DFT results

[AMSET without the carriers' screening of phonons (r2SCAN's bands fitted to HSE06's, with spin-orbit coupling)] La3Cu3Sb4 [I-43d]: AMSET electron drift mobility at T = 600 K = 266 cm2/V·s, n-type PF_max at 600 K calculated with AMSET = 38.5 μW/(cm K²), thermoelectric power from AMSET for 10¹⁹ electrons/cm³ at 600 K = -273 μV K⁻¹, maximum n-type thermoelectric figure of merit at 600 K for an assumed κ_L = 1.16, second-best-axis μ_n at 600 K computed with AMSET = 266 cm2/V·s, polar optical phonon scattering rate of electrons in the pure crystal at 600 K = 23.2 per ps
[HSE06 + spin-orbit coupling] SnGe2O6 [C2/c], p-type transport: Seebeck coefficient at 900 K and a carrier concentration of 1e+18 cm⁻³ = 840 μV K⁻¹, Seebeck coefficient at 900 K and a carrier concentration of 1e+19 cm⁻³ = 642 μV K⁻¹, Seebeck coefficient at 900 K and a carrier concentration of 1e+20 cm⁻³ = 444 μV K⁻¹, Seebeck coefficient at 900 K and a carrier concentration of 1e+21 cm⁻³ = 250 μV K⁻¹